DFT results

compound	space group	system	theory	result
Ni4Cu5	I4/mmm	-	MACE-MPA-0 (machine-learned potential)	frequency of the lowest Γ-point optical mode (negative values denote imaginary frequencies) 147.9 1/cm
Nb8Ta3W	C2/m	-	r2SCAN	incompressibility 190 GPa
Na2SnTeO6	P2_1/c	holes	HSE06 + spin-orbit coupling	maximum power factor per unit relaxation time (PF/τ) at 300 K 22 ×10¹⁰ W/(m K² s); maximum power factor per unit relaxation time (PF/τ) at 600 K 31 ×10¹⁰ W/(m K² s); maximum power factor per unit relaxation time (PF/τ) at 900 K 31 ×10¹⁰ W/(m K² s)
GeV4O8	F-43m	-	r2SCAN	calculated Eg^dir 0.53 eV